- sulvanite-type copper vanadium telluride [P-43m], antisite vanadium on the Cu sublattice, at the chemical potential limit most favorable to the defect: r2SCAN+rVV10 with HSE06 band edges ΔH<sub>f</sub> (E<sub>F</sub> = E<sub>VBM</sub> + E<sub>g</sub>/2) 1.37 eV
- β-RbNdMo<sub>2</sub>O<sub>8</sub>, H at an interstitial site (H<sub>i</sub>), at the chemical potential limit most favorable to the defect: r2SCAN with HSE06 band edges ΔH<sub>f</sub> (E<sub>F</sub> = E<sub>VBM</sub> + E<sub>g</sub>/2) 0.41 eV
- Ba<sub>5</sub>Si<sub>2</sub>N<sub>6</sub> [P2<sub>1</sub>2<sub>1</sub>2<sub>1</sub>], La substitutional on Ba (La<sub>Ba</sub>), 4a site (0.09, 0.63, 0.01), in equilibrium with the host's decomposition products: r2SCAN with HSE06 band edges (remark: further charges may be stable) ΔH<sub>f</sub> (E<sub>F</sub> = E<sub>VBM</sub> + E<sub>g</sub>/2) -0.04 eV
- Be<sub>2</sub>SnSiAs<sub>4</sub> [I-4], Al substitutional on Si (Al<sub>Si</sub>), at the chemical potential limit most favorable to the defect: r2SCAN with HSE06 band edges ΔH<sub>f</sub> (E<sub>F</sub> = E<sub>VBM</sub> + E<sub>g</sub>/2) -0.18 eV